DFT results

r²SCAN+rVV10 gives RuAl(100)/SrAu$_2$O$_4$(101) (remark: this method failed a lab check: work of separation) a W$_{sep}$ of 3.34 J/m².
r2SCAN predicts that Y2ScInC in P4/mmm has a 4d-projected local density of states at the Fermi level per eV per yttrium atom of 0.12, a 3d-projected local density of states at the Fermi level per eV per scandium atom of 0.14, a 5s-projected local density of states at the Fermi level per eV per indium atom of 0.001, a 5p-projected local density of states at the Fermi level per eV per indium atom of 0.072 and a 2p-projected local density of states at the Fermi level per eV per carbon atom of 0.006.
BEEF-vdW gives AlCsSe$_3$ in Cc a lowest zone-centre optic mode frequency (negative when imaginary) of 25.31 1/cm.
HSE06 + spin-orbit coupling gives n-type conduction in ordered In$_{0.125}$Ga$_{0.875}$N in Cm a maximum S²σ/τ at 300 K of 1.8 ×10¹⁰ W/(m K² s), a maximum S²σ/τ at 600 K of 4.9 ×10¹⁰ W/(m K² s) and a maximum S²σ/τ at 900 K of 8.7 ×10¹⁰ W/(m K² s).
r²SCAN+rVV10 predicts that Sr3AgN in Pm-3m has an absorptive part of the interband relative permittivity at 3 eV of 9.3 and an absorptive part of the interband relative permittivity at 5 eV of 3.1.
r2SCAN gives Zn$_2$AuHf in P4/mmm a N(E$_F$) of 0.59 per eV per atom.
r2SCAN gives KGeO$_5$As in Cmce a computed band gap of 2.17 eV.
r2SCAN gives Ca4Cu3Ge in Pmm2 a resistivity × MFP, worst axis of 49.5 ×10⁻¹⁶ Ω m².
r²SCAN+rVV10 with HSE06 band edges gives a missing P atom in Zn$_2$P$_2$S$_6$ in C2/m (growth conditions most conducive to defect formation) a defect formation energy with E$_F$ halfway between the VBM and CBM of 2.37 eV.
r2SCAN predicts that Mo$_4$W$_3$Ta$_4$ in C2/m has a cell volume per atom of 16.4 A^3/atom.
r²SCAN with HSE06 band edges gives O vacancy in Ca3Al3NbSi2O14 in P321 (site 2d at 1/3 2/3 0.78) (remark: further charges may be stable) a (2+/0) transition level above the valence band of 3.91 eV and a (2+/0) transition level below the conduction band of 1.68 eV.
r2SCAN predicts that AsRhF$_6$ in R-3 has a cell volume per atom of 13.0 A^3/atom.
MACE-MPA-0 (machine-learned potential) gives Cu4Hg2SiGeS4Se4 in P1 a cell volume per atom of 21.9 A^3/atom.
r²SCAN+U predicts that WInO$_4$ in Cmmm (T/K = 300) has a phonon thermal conductivity in the a direction inside one 100 nm grain of 13 W m-1 K-1, a lattice thermal conductivity κ$_L$ of an individual 100 nm crystallite along the b axis of 10 W m-1 K-1 and a lattice thermal conductivity along the c axis within a single 100 nm grain of 25 W m-1 K-1.
r2SCAN predicts that ZnPd$_3$La$_2$Sb$_4$ in P-4m2 has an electronic DOS in a window of about ±0.2 eV centered on the Fermi energy of 0.344 states/eV per atom.
a fit to the RPA's screening (on r²SCAN's bands) predicts that Ag3NbTe2Se2 in Cmm2 has a range-separation parameter of 1.19 Å⁻¹.